KSbS2 (C2/c) / HSE06, on the structure from r²SCAN+rVV10 / high-frequency dielectric constant (HSE06) 5.13